| Crystal | Space group | Case | Method | Result | measured |
|---|---|---|---|---|---|
| LiBa2ReN4 | P2_1/m | Mg-on-Li substitution | r2SCAN with HSE06 band edges | donor ionization energy (+/0) 0.05 eV | - |
| Ti3Fe2Zn3 | P-62m | - | r²SCAN | minimum Ti–Fe interatomic distance 2.50 Å; d_NN(Zn–Zn) 2.60 Å | - |
| BaAg5(11-21) with a MgAu(100) overlayer | - | - | r2SCAN+rVV10 | work of separation 2.03 J m-2; shortest nearest-neighbour distance across the interface 2.71 Å; work function of MgAu minus that of BaAg5 1.48 eV | - |
| Li2CuO2 | Immm | - | r²SCAN | shear modulus G 50.2 GPa; Young's modulus E 129 GPa; negative ratio of transverse to axial strain 0.29; ρ_calc 3.75 g cm⁻³; bulk modulus (K) 95.2 GPa; universal anisotropic index 1.8 | density 3.68 g/cm³ (single crystal, X-ray diffraction) |